DFT results

Formula, Space group, Functional, Remark, Result
tetragonal AlCo6Ge, No. 123, r²SCAN, -, density 8.34 g/cm³; cohesive energy 4.59 eV/atom; states at Fermi level 0.38 per eV per atom
amorphous (In2O3)0.399(SnO2)0.601, -, r2SCAN+rVV10, a learned potential made the glass, density 6.740 g/cm³; Young's modulus 115.316 GPa; mean coordination of the cations 5.808; mean bond length 2.121 Å; formation energy -1.771 eV/atom